Computed values

6H-BaFeO$_2$F
functional: r2SCAN+rVV10
unit cell volume: 402.3 Å³
number of formula units Z: 6

Li7Fe7Mo2O16 (C2/m)
functional: r2SCAN+U
volume of the conventional unit cell: 610.6 Å³
number of formula units Z: 2

Sr$_3$Zn$_7$Al$_2$ (R$\bar{3}$m, #166)
functional: r2SCAN
volume of the unit cell (hexagonal axes, Z = 3): 738.4 Å³

hexagonal KZn(CO3)F (P-6)
functional: r2SCAN
cell volume (7 atoms): 90.65 Å³

Al5GaN6 (P3m1)
functional: PBEsol
cell volume V: 127.4 Å³
number of formula units Z: 1
volume per atom: 10.61 Å³

TlCdBr$_3$ (Pnma, #62)
functional: HSE06
unit cell volume: 633.8 Å³
number of atoms in the cell: 20

Hf$_2$ZrNbO$_8$ (Amm2, #38)
functional: SevenNet-l3i5 (machine-learned potential)
volume of the unit cell (Z = 2): 273.4 Å³

Rb(AsF$_3$)(BF$_4$) (P2$_1$3, #198)
functional: r2SCAN
cell volume: 650.8 Å³
number of atoms in the cell: 40
volume per atom: 16.27 Å³